Simulation summary

With GGA-PBEsol, we obtain for YFePt4 in P-6m2 (remark: another spin order may be lower) a net magnetic moment of 2.66 μB/formula unit.

Calculations on Na2CrF4 in P2_1/c, #14 with r²SCAN+U (remark: the magnetic order is undecided) yield a magnetic moment of 4.00 μB per formula unit.

Calculations on InWN3 in C2/m with r²SCAN yield a magnetic moment per formula unit of 0.00 μB.

Calculations on CoRh2O4 in Fd-3m with r²SCAN+U yield a total magnetic moment of 0.00 μB/formula unit.

Calculations on LiMn3Zn2O8 in C2/c with r²SCAN (remark: another spin order may be lower) yield a total magnetic moment of 10.00 μB per formula unit.

With vdW-DF-cx, we obtain for Co2GeS4 in I-42m, #121 a net moment of 0.00 μB per formula unit.

With r²SCAN, we obtain for LuY12Mg45 in R3m, #160 a net magnetic moment of 0.00 μB/formula unit.

With r²SCAN, we obtain for C14 Laves phase KPb2 a magnetic moment per formula unit of 0.00 μB.

With r²SCAN+rVV10, we obtain for LiBiTe2 in R-3m a total spin moment of 0.00 μB/formula unit.

Calculations on Cs2MnF6 in Fm-3m with r²SCAN yield a net magnetic moment per formula unit of 3.00 μB.

Calculations on RbCeS2 in R-3m with PBEsol+U yield a total spin moment of 1.0 μB per formula unit.

With r²SCAN, we obtain for CuUVO6 in P2_1/c, #14 a net magnetic moment of 0.00 μB per formula unit.